Simulation summary

At the SevenNet-0 (machine-learned potential) level, Cd10Hg2SeSTe10 (space group P1, No. 1) shows a cell volume V (24 atoms) of 840.7 Å³.
At the r2SCAN level, RbNaPtAs2 (space group Cmcm, No. 63) shows a unit cell volume (Z = 4) of 635.0 Å³.
At the GAM level, LiNbRuPb (space group F-43m, No. 216) shows a cell volume V of 267.4 Å³ and a number of atoms in the cell of 16.
At the r2SCAN+rVV10 level, Rb2CdSiTe4 (space group I-42m) shows a conventional cell volume (Z = 2) of 553.0 Å³.
At the r2SCAN level, Al2PAs (space group P-4m2, No. 115) shows a unit-cell volume of 86.54 Å³ and a number of formula units Z of 1.
At the PBEsol level, Hf4CdGaC2 (space group P-6m2, No. 187) shows a cell volume V (8 atoms) of 132.2 Å³.
At the HISS level, CdMg4SSe4 (space group I-4m2, No. 119) shows a unit cell volume of 516.7 Å³ and a number of formula units Z of 2.
At the r2SCAN level, KZn2F5 (space group Immm, No. 71) shows a volume of the unit cell of 191.1 Å³, a number of atoms in the cell of 16 and a volume per atom of 11.94 Å³.
At the r2SCAN+rVV10 level, NpBr4 (space group P2/c) shows a cell volume V of 350.7 Å³ and a number of formula units Z of 2.
At the r2SCAN+rVV10 level, K2H4TeO6 (space group C2/c, No. 15) shows a volume of the unit cell of 657.8 Å³ and a number of atoms in the cell of 52.
At the MS1 level, Sc6O (space group P-31m, No. 162) shows a volume of the unit cell of 150.1 Å³ and a number of atoms in the cell of 7.
At the LDA level, CuAl (space group Fd-3m, No. 227) shows a cell volume of 206.9 Å³ and a number of formula units Z of 8.
At the optB88-vdW level, Pt2Se3Te (space group P3m1, No. 156) shows a unit cell volume of 138.5 Å³, a number of formula units Z of 1 and a volume per atom of 23.08 Å³.
At the r2SCAN level, CdSnP14 (space group Pnma) shows a volume of the conventional unit cell (Z = 4) of 1443 Å³ and a volume per atom of 22.55 Å³.
At the r2SCAN level, MoAlSi (space group P3212, No. 153) shows a volume of the conventional unit cell (9 atoms) of 127.4 Å³.
According to r2SCAN, Zr2CrFe3 (space group Pm) has a unit cell volume of 183.0 Å³, a number of formula units Z of 2 and a volume per atom of 15.25 Å³.